Computed values

| Formula | Space group | Functional | Remark | Result |
|---|---|---|---|---|
| Ti2Ge | P63/mmc | r2SCAN meta-GGA | - | unit-cell volume 93.72 Å³; number of atoms in the cell 6 |
| AlFe₁₄Ge | Cmmm, orthorhombic | r2SCAN meta-GGA | doubtful | unit-cell volume 382.6 Å³; number of atoms in the cell 32 |
| SiGe | C2/c, monoclinic | DFT (PBEsol) | - | volume of the unit cell 340.7 Å³; number of formula units Z 8 |
| GaCdBaGe₂ | I4̄m2, tetragonal | DFT (PBEsol) | - | unit cell volume 236.1 Å³; number of formula units Z 2 |
| SnSiO₄ | Cmmm, orthorhombic | DFT-LDA | - | volume of the conventional unit cell 118.3 Å³; number of formula units Z 2 |
| NbV | Cmmm, orthorhombic | OFR2 | - | cell volume 61.99 Å³; number of atoms in the cell 4 |
| Pt₂BaS₃ | P4₁2₁2, tetragonal | r2SCAN meta-GGA | - | conventional cell volume 575.3 Å³; number of formula units Z 4 |
| Fe2MnGa | Fm-3m | r2SCAN+D3 | - | volume of the unit cell 200.3 Å³; number of formula units Z 4; volume per atom 12.52 Å³ |